We ran DFT (PBEsol) on SnGeSi4 in P3m1 (at 1 GPa) and found that its lowest ω_opt(Γ) (< 0 if imaginary) is 55.96 cm^-1, its lattice thermal conductivity at 300 K, averaged over x, y and z is 39.23 W m⁻¹ K⁻¹, its phonon thermal conductivity perpendicular to the c-axis at 300 K is 44.60 W m⁻¹ K⁻¹, its lattice thermal conductivity κ_L along c at 300 K is 28.50 W m⁻¹ K⁻¹ and its Tr(κ_L)/3 at 300 K with zero isotopic mass variance is 44.93 W m⁻¹ K⁻¹.

We ran DFT (PBEsol) on BaMn2NAs in I4mm and found that its lowest ω_opt(Γ) (< 0 if imaginary) is 87.25 cm^-1.